First-principles data

| Crystal | Symmetry | Functional | Remark | ΔHf [eV atom⁻¹] |
|---|---|---|---|---|
| orthorhombic CrAgGeS3 | No. 63 | DFT (r2SCAN) | - | -0.5 |
| trigonal InHgKBr6 | No. 149 | DFT (r2SCAN) | - | -1.2 |
| Zn11InGa | C2/m | DFT (r2SCAN) | - | 0.1 |
| hexagonal Cs2KTlPb2C2O6AtF3 | No. 187 | DFT (r2SCAN) | - | -1.9 |
| orthorhombic Al2BaSe4 | No. 66 | r²SCAN+rVV10 | - | -1.5 |
| rhombohedral HfY3N4 | No. 166 | DFT (r2SCAN) | - | -2.0 |
| tetragonal In2CuAg2 | No. 139 | vdW-DF3-opt1 | - | 0.1 |
| tetragonal SnZn2Au2 | No. 139 | DFT (r2SCAN) | - | -0.1 |
| tetragonal Pd6LiAs | No. 139 | DFT (r2SCAN) | - | -0.3 |
| Tl2Pa2Se5 | Cmce | r²SCAN+rVV10 | - | -1.3 |
| rhombohedral Fe8MnZn3O16 | No. 160 | r²SCAN+U | - | -1.7 |
| tetragonal Cs2Cd2PBi | No. 99 | revTPSS | doubtful: it includes the strain energy of another functional's geometry | -0.3 |
| triclinic MoBi22YAs8Se24 | No. 1 | r²SCAN+rVV10 | - | -0.3 |
| SrCu6P2 | P4/mmm | DFT (r2SCAN) | - | -0.4 |
| orthorhombic ThNd2S5 | No. 62 | DFT (r2SCAN) | - | -2.4 |
| hexagonal VNbTaN3 | No. 174 | hybrid DFT (HSE06) | doubtful: it includes the strain energy of another functional's geometry | -1.2 |